DFT results

Compound  Space group  Method  Result
TaSn3S2Se6  P2/m  r²SCAN+rVV10  cell volume V (Z = 1) 301.4 Å³; volume per atom 25.11 Å³
Co1 Ir4  R-3m  MACE-MPA-0 (machine-learned potential)  unit cell volume (hexagonal axes) 208.7 Å³; number of formula units Z 3; volume per atom 13.91 Å³
Ga1 Na1 S1 Se2  Cm  rSCAN  volume of the conventional unit cell 236.6 Å³; number of formula units Z 2
Ca1 Cu2 F9 Tl3  C2  r²SCAN+U  unit cell volume (30 atoms) 456.9 Å³
CaCu3Si4O12  Im-3  DFT-r2SCAN  unit-cell volume (40 atoms) 333.9 Å³
Co2 O8 P2 Sr1  P-3  r²SCAN+U  cell volume 186.9 Å³; number of formula units Z 1
Co1 Sb1 Zr1  P63mc  DFT-r2SCAN  volume of the unit cell 108.8 Å³; number of atoms in the cell 6
Mg3 O8  R-3m  DFT-r2SCAN  unit cell volume (hexagonal axes, Z = 3) 357.7 Å³; volume per atom 10.84 Å³
Li1 S2  Pa-3  DFT-PBEsol  unit cell volume (Z = 4) 210.5 Å³; volume per atom 17.55 Å³
Ag1 Hf1 Pd2  P4/mmm  DFT-HSE06  volume of the unit cell (Z = 1) 67.52 Å³
alpha-Sn  Fd-3m  GFN1-xTB (tight binding)  cell volume V 275.4 Å³; number of atoms in the cell 8
Ag1 Ba2 Sb1  Fm-3m  PET-OMAD-S (machine-learned potential)  conventional cell volume (16 atoms) 549.8 Å³
C2 Mo1 Ti1  C2/m  DFT-r2SCAN  unit cell volume (Z = 4) 163.2 Å³
Mo1 Sn1 V2  Ama2  PET-OMat-S (machine-learned potential)  cell volume V (16 atoms) 251.2 Å³; volume per atom 15.70 Å³
Sn2W2S4TeSe3  P3m1  rVV10  unit cell volume (12 atoms) 275.6 Å³
o-HfO2  Pca21  DFT-PBEsol  unit-cell volume 132.2 Å³; number of atoms in the cell 12; volume per atom 11.02 Å³
TiFePt2  Fmmm  DFT-r2SCAN  volume of the unit cell (Z = 4) 231.1 Å³; volume per atom 14.45 Å³
O3 V2  C2/m  DFT-PBEsol  unit-cell volume (Z = 4) 183.2 Å³
Ag1 Ba1 Sn1  P4/nmm  PET-OMat-S (machine-learned potential)  unit cell volume 194.6 Å³; number of formula units Z 2
Ga1 In3 Sb4  I-42m  WC  unit-cell volume 537.3 Å³; number of formula units Z 2
B4 Li2 O7  I41cd  vdW-DF-cx  volume of the unit cell (104 atoms) 925.6 Å³
Ni2 S1 Se3  C2/m  rVV10  volume of the conventional unit cell 439.4 Å³; number of formula units Z 4
In1 Sc1 Se3  R3m  DFT-HSE06  cell volume V (hexagonal axes, 15 atoms) 416.2 Å³
Mg2 N4 Ta1 Zr1  Cmmm  DFT-PBEsol  volume of the unit cell 169.0 Å³; number of atoms in the cell 16; volume per atom 10.56 Å³